With r2SCAN meta-GGA, we obtain for Ni₂ZrSi [P6₃/mmc, no. 194] an orbital-resolved DOS at E_F for Ni 3d (eV⁻¹ per Ni atom) of 0.61, an orbital-resolved DOS at E_F for Zr 4d (eV⁻¹ per Zr atom) of 0.78 and an orbital-resolved DOS at E_F for Si 3p (eV⁻¹ per Si atom) of 0.39.
Calculations on Mg2Al3Sn [R-3m] with r2SCAN meta-GGA yield an orbital-resolved DOS at E_F for Al 3p (eV⁻¹ per Al atom) of 0.30, an orbital-resolved DOS at E_F for Sn 5s (eV⁻¹ per Sn atom) of 0.068 and an orbital-resolved DOS at E_F for Sn 5p (eV⁻¹ per Sn atom) of 0.38.
With r2SCAN meta-GGA, we obtain for protactinium diphosphide (PaP₂) [P4/nmm, no. 129] an orbital-resolved DOS at E_F for Pa 6d (eV⁻¹ per Pa atom) of 0.23, an orbital-resolved DOS at E_F for Pa 5f (eV⁻¹ per Pa atom) of 1.03 and an orbital-resolved DOS at E_F for P 3p (eV⁻¹ per P atom) of 0.16.
Calculations on Ca₃AgSn₁₂ [P4/mmm, no. 123] with r2SCAN meta-GGA yield an orbital-resolved DOS at E_F for Ca 3d (eV⁻¹ per Ca atom) of 0.26, an orbital-resolved DOS at E_F for Ag 4d (eV⁻¹ per Ag atom) of 0.068, an orbital-resolved DOS at E_F for Sn 5s (eV⁻¹ per Sn atom) of 0.063 and an orbital-resolved DOS at E_F for Sn 5p (eV⁻¹ per Sn atom) of 0.33.